Crystal  Symmetry  Method  Stacking period per layer in the parent crystal [Å]  Minimum interatomic separation between neighbouring layers [Å]
LaOSbTe2  P4/nmm  r2SCAN+rVV10  15.55  3.67
CsK2O  P-1  r2SCAN+rVV10  7.63  4.57
AlFO  Pmmn  r2SCAN+rVV10  5.65  2.85
Ba6IrO2  C2/c  r2SCAN+rVV10  7.40  4.67